| Crystal | Space group | Case | Theory | Result |
|---|---|---|---|---|
| Li₆AlCrO₄F₄ | P2/c | - | derived from harmonic phonons (r²SCAN+U, with PBEsol+U's Born charges) | harmonic heat capacity per volume at 298 K by r2SCAN+U 3.81 MJ/(m³·K) |
| CaAl | P2₁/m | - | r2SCAN meta-GGA | density 2.06 g/cm³; cohesive energy 3.09 eV/atom; states at Fermi level 0.252 per eV per atom |
| Bi₂PtO₂Br₄ | P2₁/m | - | r²SCAN+rVV10 | volume 23 Å³ per atom |
| B2 LaMg | Pm3̄m | - | DFT (PBEsol) | electron-phonon coupling constant λ 0.495; electrons' mean free path at 300 K 3.758 nm |
| Ga₂MoO₆ | P4₂/mnm | temperature: 300 | Boltzmann equation in PET-MAD, on a structure that the potential relaxed and DFT didn't | mean lattice thermal conductivity at 300 K by the Boltzmann equation in a learned potential 5.22 W/(m K); lattice thermal conductivity in its best direction at 300 K by the Boltzmann equation in a learned potential 5.28 W/(m K); lattice thermal conductivity in its worst direction at 300 K by the Boltzmann equation in a learned potential 5.09 W/(m K); ratio of the best direction's lattice thermal conductivity to the worst's at 300 K by the Boltzmann equation in a learned potential 1.04; mean lattice thermal conductivity with one isotope of each element at 300 K by the Boltzmann equation in a learned potential 5.24 W/(m K); mean width of the phonons, as a share of their frequency, at 300 K by the Boltzmann equation in a learned potential 5.0 % |
| Y₂C₂HBr | Cm | - | r²SCAN+rVV10 | volume 17 Å³ per atom |
| GdIrH₆ | F4̄3m | - | r2SCAN meta-GGA | net moment 0.9 μB per atom |
| AlBN₂ | Cm | -0.5% biaxial strain in the (001) plane | DFT-LDA | energy relative to the unstrained cell 0.746 meV/atom; mean in-plane stress, positive in tension -2.756 GPa |